tetragonal ordered Hf₀.₅Zr₀.₅SiSe₀.₂₅S₀.₇₅ (space group No. 107) by GGA-PBE → volume of the conventional unit cell (24 atoms) 417.6 Å³
trigonal Ni₃P₂S₈ (space group No. 164) by r²SCAN+rVV10 → volume of the unit cell 270.1 Å³, number of atoms in the cell 13
hexagonal KSc₂Hf₃B₈O₂ (space group No. 187) by r²SCAN → cell volume V (Z = 1) 173.1 Å³
monoclinic Na₂LiBiMg₂O₆ (space group No. 12) by r²SCAN → unit cell volume 265.4 Å³, number of formula units Z 2, volume per atom 11.06 Å³
Ba2CdSeO6 (space group Fm-3m) by r²SCAN → volume of the unit cell 546.0 Å³, number of formula units Z 4
rock-salt LaS (space group No. 225) by r²SCAN → cell volume V (8 atoms) 204.4 Å³
TiAl3 (space group Fmmm) by PET-OMAD-S (machine-learned potential) → unit cell volume (Z = 4) 249.5 Å³, volume per atom 15.60 Å³
LuLaTa2O8 (space group P2) by GGA-PBE → unit cell volume (Z = 1) 158.8 Å³